Simulation summary

tetragonal tungstic oxide [P4/ncc] / DFT (PBEsol) (remark: doubtful: the cell's symmetry or starting geometry may have kept it from a lower structure) / conventional cell volume (16 atoms) 223.0 Å³